First-principles data

[r²SCAN] Ni2IrTe4 (C2/m), 193Ir Mössbauer spectrum: isomer shift against Ir metal (Ir) = -1.09 mm/s
[WC] Sr2ScWS3O3 (Cm, monoclinic) (remark: doubtful: a missing or small moment may come from starting with too little spin, or none): density of states within about 0.2 eV of the Fermi level = 0.258 states/eV per atom
[r²SCAN] Ca4RhZn3 (Pmm2): colour CIELAB (L*) = 83, colour CIELAB (a*) = 0.00, colour CIELAB (b*) = 6, colour CIELAB (C*) = 6
[r²SCAN] Nb4GeC2Sb (P-6m2, hexagonal): nearest neighbours (Nb–C) = 2.21 Å, nearest neighbours (Nb–Ge) = 2.72 Å, nearest neighbours (Nb–Sb) = 2.90 Å
[r²SCAN with HSE06 band edges] SrSnV2O8 (C2/c), Li on Sr's site (remark: further charges may be stable): zero phonon line (electron capture at charge 0) = 3.63 eV, relaxation energy (electron capture at charge 0) = 0.85 eV, mean phonon energy (electron capture at charge 0) = 80 meV, lower bound on the Huang Rhys factor (electron capture at charge 0) = 10.6, classical barrier to nonradiative capture (electron capture at charge 0) = 2.28 eV, emission peak if radiative (electron capture at charge 0) = 2.78 eV
[r²SCAN] LiTiCoSn (F-43m, cubic): electron effective mass = 4.05 electron masses
[HSE06] chalcopyrite-ordered GaSb0.5As0.5, C dopant on an As site: transition level above valence band (0/-1) = 0.01 eV, transition level below conduction band (0/-1) = 1.05 eV
[r²SCAN] LaTiSbO6 (P-31c), (10-12) surface, ending in 2 O over 2 O and TiSb, from the bulk band edges: surface electron affinity = 3.99 eV
[r²SCAN+rVV10] wurtzite GaSb: field gradient Vzz (Ga) = 0.36 ×10²¹ V/m², field gradient's asymmetry (Ga) = 0.00, quadrupole coupling size (Ga) = 1.50 MHz, highest NQR line (Ga) = 0.750 MHz, field gradient Vzz (Sb) = 1.68 ×10²¹ V/m², field gradient's asymmetry (Sb) = 0.00
[r²SCAN+rVV10] Tl4Ac3ScS8 (R-3m, rhombohedral): mean Bader basin volume (Tl) = 31.7 Å³, mean Bader basin volume (Sc) = 11.2 Å³, mean Bader basin volume (Ac) = 24.5 Å³, mean Bader basin volume (S) = 31.3 Å³
[r²SCAN+rVV10] Cs3YSc2Te6 (C2/m, monoclinic): electron density of states mass = 1.5 m_e, effective density of conduction states at 300 K = 4.5e+19 per cm³, distance to the next conduction band = 0.16 eV, hole mass = 0.49 m_e, hole density of states mass = 1.0 m_e, effective density of valence states at 300 K = 2.5e+19 per cm³
[LDA+SOC] SnGeSb2Te5 (R3m, rhombohedral) (remark: doubtful: it includes the strain energy of another functional's geometry): formation energy = -0.08 eV per atom